Calculated properties

With r2SCAN, we obtain for chalcopyrite CuS₂Tl (I4̄2d) a volume of the unit cell (16 atoms) of 356.5 Å³ and a volume per atom of 22.28 Å³.